Calculated properties

At the r2SCAN+U with independent particles and r2SCAN+U's gap, at long wavelengths level, Fe9O10 (P-1) (gap: own, wavelength: 700, thickness: 200) shows a n(0) (IPA) of 2.40 and a static birefringence Δn (IPA) of 0.241.